{"formula": "rocksalt CdO", "xc": "GGA-PBEsol", "unit cell volume [Å³]": 103.2, "number of formula units Z": 4, "volume per atom [Å³]": 12.90}
{"formula": "tetragonal Cd4MgSe5", "sg": "I-4, #82", "xc": "vdW-DF3-opt2", "cell volume [Å³]": 569.1, "number of formula units Z": 2}
{"formula": "Mg2SeTe", "sg": "R-3m", "xc": "PET-OMAD-S (machine-learned potential)", "unit-cell volume (hexagonal axes) [Å³]": 274.9, "number of formula units Z": 3}
{"formula": "GeSiO4", "sg": "Cmmm", "xc": "GGA-PBEsol", "unit cell volume (12 atoms) [Å³]": 103.5, "volume per atom [Å³]": 8.628}
{"formula": "tetragonal Mo2PbSrO8", "sg": "I-4, #82", "xc": "r²SCAN", "volume of the unit cell [Å³]": 355.2, "number of formula units Z": 2}
{"formula": "monoclinic ordered Al0.5Ga0.5As", "sg": "Cm, #8", "xc": "PET-OMAD-S (machine-learned potential)", "volume of the conventional unit cell [Å³]": 548.0, "number of atoms in the cell": 24}
{"formula": "monoclinic YSi", "sg": "P2_1/m, #11", "xc": "LDA", "volume of the conventional unit cell [Å³]": 82.06, "number of atoms in the cell": 4, "volume per atom [Å³]": 20.51}
{"formula": "hexagonal Sn2Cr", "sg": "P6_422, #181", "xc": "SevenNet-0 (machine-learned potential)", "volume of the unit cell [Å³]": 198.8, "number of formula units Z": 3}
{"formula": "orthorhombic C7H7NO4Se", "sg": "P2_12_12_1, #19", "xc": "r²SCAN+rVV10", "unit cell volume (Z = 4) [Å³]": 788.8}
{"formula": "rhombohedral ordered MgS0.8Se0.2", "sg": "R3m, #160", "xc": "PET-OMat-S (machine-learned potential)", "volume of the conventional unit cell (hexagonal axes) [Å³]": 715.0, "number of atoms in the cell": 30}
{"formula": "orthorhombic Pd5Si3", "sg": "Cmmm, #65", "xc": "r²SCAN", "unit-cell volume [Å³]": 227.4, "number of atoms in the cell": 16}
{"formula": "BaSrSi2P4", "sg": "I-4", "xc": "HSEsol", "cell volume [Å³]": 369.9, "number of atoms in the cell": 16}
{"formula": "Nb14MoIr", "sg": "P4/mmm", "xc": "r²SCAN", "volume of the unit cell (16 atoms) [Å³]": 279.8, "volume per atom [Å³]": 17.49}
{"formula": "monoclinic NbTiAg2S4", "sg": "Pc, #7", "xc": "r²SCAN+rVV10", "unit cell volume [Å³]": 1503, "number of atoms in the cell": 80, "volume per atom [Å³]": 18.79}
{"formula": "rhombohedral GaCu2La", "sg": "R-3m, #166", "xc": "r²SCAN", "volume of the conventional unit cell (hexagonal axes, Z = 3) [Å³]": 233.6}
{"formula": "C15H20N2O3", "sg": "Cc", "xc": "r²SCAN+rVV10", "cell volume [Å³]": 1360, "number of formula units Z": 4, "volume per atom [Å³]": 8.500}